{"formula": "HgSb2", "sg": "I4_122", "xc": "r2SCAN+rVV10", "unit cell volume [Å³]": 382.3, "number of formula units Z": 4}